Simulation summary

When KGdPd₆ (Fm3̄m, #225) is calculated with r2SCAN, the density is 9.81 g cm⁻³, the ΔE vs. competing phases is 192 meV per atom, the cohesive energy (E_coh) is 3.94 eV atom⁻¹ and the N(E_F) is 0.72 per eV per atom. We ran PBE on ErSF (P6₃mc, #186) and found that its E_f is -2.98 eV atom⁻¹.